Simulation summary

r²SCAN+D3(BJ) gives Ge2Si5C5 [Cm] a conventional cell volume of 364.3 Å³ and a number of formula units Z of 2.
r²SCAN+rVV10 predicts that TaLuS2Se2 [Pm] has a conventional cell volume (6 atoms) of 142.3 Å³.
r2SCAN meta-GGA gives Hf6CoBi2 [P-62m] a conventional cell volume (9 atoms) of 191.1 Å³.
r²SCAN+rVV10 predicts that GeSbTe2Cl [R3m] has a conventional cell volume (hexagonal axes, Z = 3) of 439.1 Å³.
r2SCAN meta-GGA predicts that W3Mn3C [P4/mmm] has a conventional cell volume (Z = 1) of 90.23 Å³.
r2SCAN meta-GGA gives CdPbS2 [P3m1] a conventional cell volume (4 atoms) of 119.8 Å³.
GGA-PBEsol predicts that Al6Cu2IrPt [P3m1] has a conventional cell volume of 153.3 Å³ and a number of atoms in the cell of 10.
GGA-PBEsol predicts that BaCaSb [P4/nmm] has a conventional cell volume (Z = 2) of 213.7 Å³ and a volume per atom of 35.61 Å³.
HISS+SOC gives ordered InP0.2As0.8 [Imm2] a conventional cell volume of 545.7 Å³ and a number of atoms in the cell of 20.
r²SCAN+rVV10 gives Pb7SnTe8 [Fm-3m] a conventional cell volume of 2168 Å³, a number of formula units Z of 4 and a volume per atom of 33.88 Å³.
r2SCAN meta-GGA predicts that Co2TiHfGe4 [P4mm] has a conventional cell volume (8 atoms) of 119.8 Å³.
GGA-PBE gives YSc4AlN6 [C2/m] a conventional cell volume (24 atoms) of 279.7 Å³.
r2SCAN meta-GGA predicts that Cr4RuC4 [R3m] has a conventional cell volume (hexagonal axes) of 240.8 Å³ and a number of atoms in the cell of 27.
r2SCAN meta-GGA gives Ga3Zn3Au2 [R32] a conventional cell volume (hexagonal axes) of 382.0 Å³ and a number of atoms in the cell of 24.
GGA-PBEsol predicts that LiCuIn2Te4 [I-4] has a conventional cell volume of 493.0 Å³ and a number of formula units Z of 2.
r2SCAN meta-GGA gives Al3KO5 [P212121] a conventional cell volume (Z = 4) of 476.3 Å³.